Calculated properties

* cryolite-type sodium hexafluorochromate(III): DFT-r2SCAN (remark: the magnetic order is undecided) largest site-resolved magnetic moment 2.39 Bohr magnetons, Js 0.29 T, ferromagnetic stabilization energy relative to the lowest competing magnetic order 0.0 meV per magnetic atom
* LaLiSTe (P3m1): DFT-PBEsol calculated bandgap energy 2.11 eV
* Mg-Hf-Zr-Rh compound MgHf2ZrRh4 (R-3m): DFT-r2SCAN lightness in the CIE L*a*b* color space 66, CIELAB a* 6, b* -5, CIELAB chroma C* 8
* wurtzite beryllia, substitutional vanadium impurity at the Be site, in the growth that favours it most: r²SCAN with HSE06 band edges defect formation energy at the valence band maximum (q = -3) 29.16 eV
* Zr-Au-Al compound Zr2AuAl (Pmmm): DFT-r2SCAN electric field gradient Vzz at Zr -4.88 ×10²¹ V/m², asymmetry parameter η of the Zr EFG tensor 0.71, absolute value of eQV_zz/h at the zirconium nucleus 20.8 MHz, max. NQR freq. (Zr) 5.77 MHz, electric field gradient Vzz at Al -2.28 ×10²¹ V/m², asymmetry parameter η of the Al EFG tensor 0.18
* copper iron tin sulfide (P-42m): DFT-r2SCAN compression modulus 77 GPa
* rubidium metaphosphate (P2_1/c), n-type carriers: HSE06 with spin–orbit coupling max. power factor/τ (T = 300 K) 2.9 ×10¹⁰ W/(m K² s), max. power factor/τ (T = 600 K) 8.2 ×10¹⁰ W/(m K² s), max. power factor/τ (T = 900 K) 15 ×10¹⁰ W/(m K² s)
* Ca3Ga2N4 (C2/c), Ga vacancy: r²SCAN with HSE06 band edges (remark: further charges may be stable) trap level Et − Ev (-2/-3) 1.08 eV, trap depth Ec − Et (-2/-3) 2.10 eV
* ScO (P63/mmc): DFT-r2SCAN volume 11.1 Å³/atom
* Cs3Ag(PO4)2 (C2/m): DFT-r2SCAN E above hull 0.0 meV/atom, E_coh 4.48 eV/atom, D_calc 4.18 g/cm3
* indium titanium oxide (In2Ti2O7) (Fd-3m): DFT-r2SCAN magnetization M 0.00 μB per atom
* amorphous B37Si32Y31 oxynitride with 50% N: r²SCAN+rVV10 (remark: a learned potential made the glass) high-frequency dielectric constant 3.69, static dielectric constant 10.9